MoC₂ [I4/mmm]
functional: MACE-MPA-0 (machine-learned potential)
cell volume V: 55.06 Å³
number of formula units Z: 2

KInSn [F4̄3m]
functional: PBEsol
cell volume V: 391.9 Å³
number of atoms in the cell: 12

Mn₃Zn₁₁ [Immm]
functional: r2SCAN
cell volume V (Z = 2): 410.5 Å³

ordered LuGa₀.₅Al₀.₅O₃ [P2₁/c]
functional: r2SCAN
cell volume V: 205.8 Å³
number of atoms in the cell: 20

cubic perovskite caesium cadmium bromide
functional: r²SCAN+rVV10
cell volume V (Z = 1): 165.9 Å³

CuScSeTe [R3m]
functional: r2SCAN
cell volume V (hexagonal axes, Z = 3): 324.8 Å³

CN [Pnnm]
functional: PET-OMAD-S (machine-learned potential)
cell volume V (8 atoms): 49.30 Å³

SrNb₂Cu₂ [I4/mmm]
functional: vdW-DF3-opt2
cell volume V: 195.9 Å³
number of atoms in the cell: 10